Computed values

1. CoTe3 [Pnnm]: r²SCAN cell volume 393.0 Å³, number of atoms in the cell 16, volume per atom 24.56 Å³